First-principles data

Q: What does r2SCAN+rVV10 give for Ta2Se8I [I422]?
A: The shortest Se–Se distance is 2.41 Å, the shortest Ta–Se distance is 2.60 Å and the shortest Se–I distance is 3.23 Å.

Task: estimate the r2SCAN meta-GGA result for Ti4CoNi [P4/mmm].
Answer: shortest Ti–Co distance 2.59 Å and shortest Ti–Ni distance 2.61 Å

Task: estimate the r2SCAN+rVV10 result for Ba5InTe6 [C2/m].
Answer: shortest In–Te distance 3.31 Å and shortest Ba–Te distance 3.45 Å

Q: What does r2SCAN meta-GGA give for Mg2Pd5Pt4 [P-1]?
A: The shortest Mg–Pd distance is 2.70 Å, the shortest Pd–Pd distance is 2.73 Å, the shortest Pd–Pt distance is 2.73 Å and the shortest Pt–Pt distance is 2.73 Å.

Q: What does r2SCAN meta-GGA give for Ba3PaTi2O9 [P-3m1]?
A: The shortest Ti–O distance is 2.00 Å, the shortest Pa–O distance is 2.17 Å and the shortest Ba–O distance is 2.85 Å.

Task: estimate the r2SCAN meta-GGA result for CrMn3Co4 [I4/mmm].
Answer: shortest Cr–Co distance 2.48 Å and shortest Mn–Co distance 2.48 Å

Task: estimate the r2SCAN meta-GGA result for PdAsS [Pca21].
Answer: shortest As–S distance 2.27 Å and shortest Pd–S distance 2.50 Å

Task: estimate the r2SCAN+U result for Cr5O2(PO4)2 [P-1].
Answer: shortest P–O distance 1.50 Å and shortest Cr–O distance 1.98 Å